According to r2SCAN+rVV10, Fm-3m NaF(100) on Immm K2PtS2(001) has an ideal work of separation of 0.326 J/m2, a shortest nearest-neighbor distance across the interface of 2.54 Å and a dipole-induced potential shift at the interface of 0.690 eV. At the r2SCAN+rVV10 level, Pnma NaMgF₃(001) with a F4̄3m SiC(110) overlayer shows an ideal work of separation of 1.99 J/m2, a shortest nearest-neighbor distance across the interface of 1.74 Å and a dipole-induced potential shift at the interface of 2.66 eV. At the r2SCAN+rVV10 level, TiAl(101) on top of Sn-terminated Ti₂SnC(0001) shows an ideal work of separation of 2.74 J/m2, a Wad (capped at 2γ_metal) of 2.74 J/m2, a contact angle of 70 degrees and a metal–substrate distance of 2.51 Å. At the r2SCAN+rVV10 level, Fm3̄m PbSe(110) with a F4̄3m AlSb(110) overlayer shows an ideal work of separation of 1.10 J/m2 and a shortest nearest-neighbor distance across the interface of 2.44 Å.